When CoIrNiSi6 [P3m1, trigonal] is calculated with r2SCAN, the unit cell volume is 121.8 Å³ and the number of atoms in the cell is 9.
When KZn4Sb3O12 [R3, rhombohedral] is calculated with r2SCAN, the unit cell volume (hexagonal axes) is 754.2 Å³ and the number of formula units Z is 3.
We ran MACE-MPA-0 (machine-learned potential) on MgFeO2 [C2/m, monoclinic] (remark: not the ground state) and found that its cell volume V (Z = 2) is 82.83 Å³.
When PtMg2 [Fm-3m, cubic] is calculated with SCAN, the conventional cell volume is 235.6 Å³ and the number of atoms in the cell is 12.